{"formula": "cubic ordered Cd₀.₇₅Zn₀.₂₅Te", "sg": "P4̄3m", "case": "hydrogen at an interstitial site", "xc": "the study of a defect in DD-RSH-CAM (with r2SCAN+rVV10's lattice and size correction)", "defect's acceptor level by DD-RSH-CAM, above the valence-band top [eV]": 1.35, "defect's deepest level by DD-RSH-CAM, from the nearer band edge [eV]": 0.77, "interstitial hydrogen's donor level below the conduction-band bottom, by DD-RSH-CAM [eV]": 0.77, "formation energy of interstitial H⁺ at the valence-band top, from H2 gas, by DD-RSH-CAM [eV]": 0.98}